* CaGd$_{2}$O$_{4}$ [Fd$\bar{3}$m]: r2SCAN total magnetic moment 0.00 μB per formula unit
* As$_{2}$CoLaPd [P4/nmm]: r2SCAN total magnetic moment 0.00 μB per formula unit
* Cu$_{2}$Pd$_{3}$Te$_{4}$ [P2$_{1}$/c]: r2SCAN+rVV10 total magnetic moment 0.00 μB per formula unit
* BaGe$_{2}$Pt$_{4}$ [P4$_{2}$/mnm]: r2SCAN+rVV10 total magnetic moment 0.00 μB per formula unit
* CuLuO$_{2}$ [R$\bar{3}$m]: r2SCAN total magnetic moment 0.00 μB per formula unit
* NiSiV [F$\bar{4}$3m]: r2SCAN (remark: another spin order may be lower) total magnetic moment 1.00 μB per formula unit
* AsCuGeTe [R3m]: r2SCAN+rVV10 total magnetic moment 0.00 μB per formula unit
* CsCrO2 [I-4]: r2SCAN total magnetic moment 3.0 μB per formula unit